When Pd2BiI2 (R3m, no. 160) is calculated with DFT (PBE), the unit cell volume (hexagonal axes) is 445.4 Å³ and the number of formula units Z is 3.
We ran DFT (PBEsol) on 4H-Au (P63/mmc, no. 194) and found that its unit cell volume (4 atoms) is 67.92 Å³.
We ran HISS on Ca6HfO8 (Fm-3m) and found that its unit cell volume (60 atoms) is 862.2 Å³ and its volume per atom is 14.37 Å³.
When Cd3Se2Te (Imm2) is calculated with MACE-MPA-0 (machine-learned potential), the unit cell volume (12 atoms) is 386.8 Å³.
When PdCoSrBaN (Imma, no. 74) is calculated with SevenNet-0 (machine-learned potential), the unit cell volume is 448.8 Å³, the number of atoms in the cell is 20 and the volume per atom is 22.44 Å³.
When (H3O)Zr2(PO4)3 (C2) is calculated with r2SCAN meta-GGA, the unit cell volume (Z = 4) is 1061 Å³.
We ran r2SCAN meta-GGA on AgNi2Fe (R-3m, no. 166) and found that its unit cell volume (hexagonal axes) is 152.6 Å³ and its number of atoms in the cell is 12.
When chalcopyrite SnCdAs2 is calculated with r2SCANh, the unit cell volume is 449.9 Å³ and the number of formula units Z is 4.
We ran rev-vdW-DF2 on NTe (P-6m2, no. 187) and found that its unit cell volume (2 atoms) is 30.42 Å³ and its volume per atom is 15.21 Å³.
We ran PET-OMat-S (machine-learned potential) on wurtzite CdS (P63mc, no. 186) and found that its unit cell volume is 104.7 Å³, its number of formula units Z is 2 and its volume per atom is 26.18 Å³.
When Sr2FeH6 (Fm-3m) is calculated with DFT-LDA, the unit cell volume is 383.7 Å³ and the number of atoms in the cell is 36.
We ran HSE06 hybrid DFT on Nb4Hf (C2/m, no. 12) and found that its unit cell volume is 187.2 Å³ and its number of atoms in the cell is 10.
We ran r2SCAN+rVV10 on Nb6TlSe8 (P-3, no. 147) and found that its unit cell volume (Z = 1) is 307.3 Å³.
When Tl2TiO3 (Pnma) is calculated with r2SCAN+rVV10, the unit cell volume (Z = 4) is 432.7 Å³.
When Sn2Fe (I4/mcm, no. 140) is calculated with r2SCAN meta-GGA, the unit cell volume (12 atoms) is 230.6 Å³.
When ordered Ga0.5Al0.5Te0.125Se0.375S0.5 (P3m1, no. 156) is calculated with HSE06+D3, the unit cell volume is 391.4 Å³ and the number of atoms in the cell is 16.
We ran r2SCAN meta-GGA on Zr2HfN3 (C2/m, no. 12) and found that its unit cell volume (Z = 2) is 142.9 Å³ and its volume per atom is 11.91 Å³.
We ran r2SCAN+rVV10 on RhLuPo (F-43m, no. 216) and found that its unit cell volume is 277.7 Å³ and its number of atoms in the cell is 12.
When Ti2TeSe3 (C2/m) is calculated with r2SCAN+rVV10, the unit cell volume (24 atoms) is 565.9 Å³.
We ran r2SCAN+U on MnMo2O7 (R-3m) and found that its unit cell volume (hexagonal axes, Z = 3) is 659.1 Å³.
We ran r2SCAN meta-GGA on Mg3Pt3Zn2 (Immm) and found that its unit cell volume is 242.9 Å³ and its number of atoms in the cell is 16.
We ran r2SCAN meta-GGA on ScLiCs2F6 (Fm-3m, no. 225) and found that its unit cell volume is 646.0 Å³ and its number of formula units Z is 4.
We ran PET-OMAD-S (machine-learned potential) on Ga4BAs5 (I-4m2) and found that its unit cell volume (Z = 2) is 413.1 Å³.
We ran DFT-LDA on Zn2STe (P3m1, no. 156) and found that its unit cell volume is 90.44 Å³ and its number of formula units Z is 1.